Crystal	Symmetry	System	Functional	Remark	Result
antimonene/MoₓW₁₋ₓTe₂ (x = 0.75) heterobilayer	-	-	r2SCAN+rVV10 with HSE06 band edges	this method failed a lab check: barrier for holes	valence band offset of the bottom layer with respect to the top layer -0.123 eV
EuGaGe	P6₃/mmc, hexagonal	-	r2SCAN meta-GGA	metallic, and in good metals electrons carry most of the heat	Pugh ratio (K/G) 1.28; speed of longitudinal sound waves 4.02 km s⁻¹; transverse elastic wave velocity vt 2.49 km s⁻¹; average sound velocity 2.74 km s⁻¹; Debye temperature (ΘD) 286 K; glass limit of κ_lat 0.62 W m-1 K-1
PrMg12	I4/mmm	-	r2SCAN meta-GGA	-	bulk modulus B 41 GPa
BaTa₂O₆	P3̄1m, trigonal	Ba interstitial (Baᵢ)	r2SCAN with HSE06 band edges	further charges may be stable	E_ZPL (hole capture, initial charge +1) 4.79 eV; relaxation energy for hole capture in charge state +1 0.73 eV; average phonon energy for hole capture in charge state +1 68 meV; classical activation energy for non-radiative capture of a hole by the defect with charge +1 5.68 eV; vertical emission energy for radiative hole capture by the +1 state 4.06 eV; free-to-bound emission linewidth at 300 K (hole capture in charge state +1) 0.56 eV
Eu₂RuH₆	Fm3̄m, cubic	99Ru Mössbauer effect	r2SCAN meta-GGA	-	Ru isomer shift relative to Ru metal -0.18 mm/s; e²qQ for Ru 0.00 mm/s
TaW6Al	R-3m	-	EAM (force field)	-	lowest Γ-point phonon frequency excluding acoustic modes (imaginary reported as negative) 101.6 1/cm
HgInAlSe₄	I4̄, tetragonal	-	r2SCAN+rVV10	-	cell volume per atom 27 A^3/atom
Ti₃VN₄	Pm3̄m, cubic	at T = 300 K	r2SCAN meta-GGA	-	median mean free path of heat-carrying phonons 290 nm; median group speed of heat-conducting phonon modes 5.1 km s⁻¹; median phonon lifetime (heat-carrying modes) 51 ps